DFT results

BaCuAs (space group P213) by DFT-PBEsol → bulk modulus 53 GPa
ε-GaTe (space group P-6m2) by r2SCAN and r2SCAN+rVV10 → electronic permittivity 8.55, ionic permittivity 1.69, refractive index 2.92, birefringence 0.397, reflectance below the gap 0.240, electronic polarisability 10.4 Å³ per formula unit; vs lab value: GaTe (C2/m): electronic permittivity 6.2
SnBi4S7 (space group P-3m1), [11-20] axis strained by +2.4%, remaining dimensions unchanged by vdW-DF2 → energy relative to the unstrained cell 3.822 meV/atom, uniaxial stress, positive in tension 1.795 GPa
NbP (space group I41md), P 2p level, reference: CoP, in space group 62 by DFT-r2SCAN → binding energy from the Fermi level 128.12 eV, binding energy shift -1.38 eV, initial state part of the shift -1.60 eV, screening part of the shift 0.22 eV
Pd7Sn3 (space group C2/m) by optB86b-vdW → density of states within about 0.2 eV of the Fermi level 0.406 states/eV per atom
Pd6Au5In (space group Immm), neutral In antisite on the Pd site (next to 6 Au, 2 In and 4 Pd), 36 atoms/cell by DFT-PBEsol → density of states within about 0.4 eV of the Fermi level 0.405 states/eV per atom
Rh2Pt3 (001) (space group I4/mmm), film 9.7 angstroms in thickness by DFT-HSE06 → work function 5.76 eV
Na2HgTe2 (space group I4/mmm) by DFT-PBEsol (remark: without LO-TO splitting) → top optical phonon 206 cm-1
C20H20S2 (space group P-1) by DFT-HSE06 → computed least direct gap 3.37 eV, computed band gap with spin-orbit coupling 3.37 eV
Ba10N5Cl4F (space group R-3m) by r2SCAN+rVV10 → mean Bader charge (Ba) 1.36 e, mean Bader charge (N) -1.86 e, mean Bader charge (Cl) -0.85 e, mean Bader charge (F) -0.90 e
ZrPd2Si2 (space group Cmc21) by DFT-r2SCAN → computed band gap 0.00 eV
Sc5InGe2 (space group I4/mcm) by DFT-r2SCAN → reflectance (450 nm) 44 %, reflectance (550 nm) 39 %, reflectance (633 nm) 47 %, reflectance (650 nm) 49 %